Crystal & Space group & Method & Nearest-neighbour H–C distance [angstrom] & Nearest-neighbour C–O distance [angstrom] & Nearest-neighbour Fe–C distance [angstrom] & Nearest-neighbour C–S distance [angstrom] \\
\hline
C12H12Fe2O8S2 & P-1, triclinic & r2SCAN+rVV10 & 1.09 & 1.14 & 1.76 & 1.83 \\